* orthorhombic AuNaPd2Si2 in No. 74: r2SCAN total spin moment per formula unit 0.00 μB
* cubic FeMnNi6 in No. 225: r2SCAN magnetic moment 10.85 μB/formula unit